First-principles data

Ca1 O12 Pu3 Rb2 in P-1 by r2SCAN+U → energy above hull (E_hull) 38 meV per atom, crystal density 6.14 g cm⁻³
P1 Pd1 Pr1 in P63/mmc, hole-type charge carriers by r2SCAN + SOC (remark: The undoped crystal's own electrons and holes change the coefficient by 10 μV/K or more up to 10²¹ per cm³ at 300 K, up to 10²¹ at 600 K and up to 10²¹ at 900 K, and the second set's often at heavier doping and lower temperature too. Those values, of which some even have their sign reversed, hang on the overlap, and on giving electrons and holes the same relaxation time. r2SCAN can close a real gap. In the DFT code and without spin-orbit coupling, HSE06 gives these bands no gap) → S at carrier concentration 1e+18 cm⁻³ and T = 900 K -14 μV/K, S at carrier concentration 1e+19 cm⁻³ and T = 900 K -14 μV/K, S at carrier concentration 1e+20 cm⁻³ and T = 900 K -13 μV/K, S at carrier concentration 1e+21 cm⁻³ and T = 900 K -8 μV/K